{"formula": "BiSrBaSbO₆", "sg": "F4̄3m", "xc": "DD-r2SCANH with spin-orbit coupling", "calculated energy band gap [eV]": 3.2}
{"formula": "CdOHF", "sg": "P2₁2₁2₁", "xc": "HSE06", "calculated energy band gap [eV]": 3.8}